Fe2AuAl in P4mm / r²SCAN / absorptive part of the interband relative permittivity at 0.5 eV 83 / absorptive part of the interband relative permittivity at 0.75 eV 49 / absorptive part of the interband relative permittivity at 1 eV 34 / absorptive part of the interband relative permittivity at 1.25 eV 22 / absorptive part of the interband relative permittivity at 1.5 eV 14 / absorptive part of the interband relative permittivity at 2 eV 17
Ag4Ba3Zn2 in C2/m / r²SCAN / absorptive part of the interband relative permittivity at 0.5 eV 53 / absorptive part of the interband relative permittivity at 0.75 eV 33 / absorptive part of the interband relative permittivity at 1 eV 29 / absorptive part of the interband relative permittivity at 1.25 eV 20 / absorptive part of the interband relative permittivity at 1.5 eV 18 / absorptive part of the interband relative permittivity at 2 eV 10
CaYCu in I4mm / r²SCAN / absorptive part of the interband relative permittivity at 0.5 eV 47 / absorptive part of the interband relative permittivity at 0.75 eV 30 / absorptive part of the interband relative permittivity at 1 eV 27 / absorptive part of the interband relative permittivity at 1.25 eV 25 / absorptive part of the interband relative permittivity at 1.5 eV 18 / absorptive part of the interband relative permittivity at 2 eV 11
Cu3Ni5Zn3 in P1 / r²SCAN / absorptive part of the interband relative permittivity at 3 eV 11 / absorptive part of the interband relative permittivity at 5 eV 8.4
AgAs4Ca2Cu3 in P-4m2 / r²SCAN / absorptive part of the interband relative permittivity at 0.5 eV 44 / absorptive part of the interband relative permittivity at 0.75 eV 28 / absorptive part of the interband relative permittivity at 1 eV 15 / absorptive part of the interband relative permittivity at 1.25 eV 9.4 / absorptive part of the interband relative permittivity at 1.5 eV 6.5 / absorptive part of the interband relative permittivity at 2 eV 5.7
Mg5In in Cm / r²SCAN / absorptive part of the interband relative permittivity at 0.5 eV 148 / absorptive part of the interband relative permittivity at 0.75 eV 150 / absorptive part of the interband relative permittivity at 1 eV 73 / absorptive part of the interband relative permittivity at 1.25 eV 43 / absorptive part of the interband relative permittivity at 1.5 eV 27 / absorptive part of the interband relative permittivity at 2 eV 11
Mo4Nb5W in P4/mmm / r²SCAN / absorptive part of the interband relative permittivity at 3 eV 21 / absorptive part of the interband relative permittivity at 5 eV 21
OsRhTe2Th4 in P2/m / r2SCAN+rVV10 / absorptive part of the interband relative permittivity at 3 eV 16 / absorptive part of the interband relative permittivity at 5 eV 13